crystal; space group; theory; E_form [eV per atom]
Nb2Ta5Ge4C4; No. 10; r²SCAN; -0.48